Computed values

monoclinic CrMn5O12 (C2/m) was studied in r2SCAN+U+rVV10 and HSE06, where its ε_inf equals 6.45, its ionic contribution to the dielectric constant equals 8.39, its refractive index equals 2.54, its birefringence magnitude equals 1.110, its sub-bandgap reflectance equals 0.189 and its electronic contribution to the polarizability equals 29.0 Å³ per formula unit.
tetragonal InMnSn (P4/nmm) was studied in PET-OMat-S (machine-learned potential), where its lowest optical phonon frequency at Γ (imaginary shown as negative) equals 58.79 1/cm.
Within r2SCAN+rVV10, S (P3221) is found to have a per cent change in a-axis length for a unit-cell volume change of 1 per cent of 0.48 and a Δc/c (%) per 1% ΔV/V of 0.05.
Within DFT-r2SCAN, monoclinic MgMnS4Sc (C2/c) is found to have a bulk/shear modulus ratio of 2.75, a P-wave velocity VP of 6.07 km s⁻¹, a sound velocity vT (shear mode) of 3.00 km s⁻¹, a Debye sound velocity vD of 3.37 km s⁻¹, a Debye temperature (ΘD) of 366 K and a minimum lattice contribution to the thermal conductivity of 0.89 W/mK.
Hf4RuCo (I422) was studied in DFT-HSE06, where its DOS near EF (about ±0.2 eV) equals 0.605 states/eV per atom, its Hill-averaged shear modulus GH equals 42.94 GPa, its E_Hill equals 117.3 GPa, its single-crystal elastic constant C11 equals 207.2 GPa, its single-crystal elastic constant C12 equals 174.8 GPa and its single-crystal elastic constant C13 equals 72.05 GPa.
Within DFT-r2SCAN, monoclinic K2O4Zn3 (C2/c) (temperature: 300 K) is found to have a grain-interior phonon thermal conductivity parallel to a at 100 nm grain size of 1.8 W/mK, a κL along b in a single 100 nm grain of 1.9 W/mK and a κL ∥ c (within one 100 nm grain) of 2.9 W/mK.
Sc2TeS (P63/mmc) was studied in DFT-r2SCAN, where its DOS near EF (about ±0.2 eV) equals 0.351 states/eV per atom.
Within r2SCAN+rVV10, rhombohedral hexaiododisilane (R-3) is found to have a bulk modulus of 9 GPa.
orthorhombic Mg2Mn3O8 (Pmn21) was studied in r2SCAN+U, where its Js equals 0.79 T.
orthorhombic La3Sn2Zn2 (Immm) was studied in DFT-PBEsol, where its volume per atom equals 27.4 A^3/atom.
Within DFT-r2SCAN, orthorhombic B3F3Li2O4 (P212121) is found to have a highest LO frequency of the IR-active modes of 1492 1/cm.
Within DFT-r2SCAN, tetragonal MoNbRu (P4/nmm) is found to have a ρλ product along the least favorable axis of 14.5 ×10⁻¹⁶ Ω m².
AlTe (C2/m) (at 600 K) was studied in r2SCAN+rVV10, where its median phonon mean free path for heat conduction equals 25 nm, its median group velocity of heat-carrying phonons equals 1.6 km s⁻¹ and its median relaxation time τ of the heat carriers equals 14 ps.
Within r2SCAN+SOC, negative charge carriers (e⁻) in trigonal Cl7Nb3Te (P-3m1) (remark: The undoped crystal's own electrons and holes change the coefficient by 10 μV/K or more up to 10¹⁸ per cm³ at 600 K and up to 10¹⁹ at 900 K, and the second set's often at heavier doping and lower temperature too. Those values hang on the gap, and on giving electrons and holes the same relaxation time. r2SCAN usually makes a gap too narrow. HSE06 gives these bands a gap of 1.57 eV; The electrons are so heavy that they may hop rather than move in bands, which the calculation assumes) is found to have a Seebeck coefficient (1e+18 cm⁻³ doping, 600 K) of -673 uV/K, a Seebeck coefficient (1e+19 cm⁻³ doping, 600 K) of -580 uV/K, a Seebeck coefficient (1e+20 cm⁻³ doping, 600 K) of -383 uV/K and a Seebeck coefficient (1e+21 cm⁻³ doping, 600 K) of -179 uV/K.
Within DFT-r2SCAN, trigonal calcium metaniobate (P-31m) is found to have a second-order elastic constant C11 of 269 GPa, a second-order elastic constant C12 of 142 GPa, a second-order elastic constant C13 of 58.7 GPa, a second-order elastic constant C33 of 109 GPa, a second-order elastic constant C44 of 44.0 GPa and a second-order elastic constant C15 of 14.6 GPa.
rhombohedral Ni3O8SbZn2 (R-3m) was studied in r2SCAN+U, where its volume per atom equals 10.7 A^3/atom.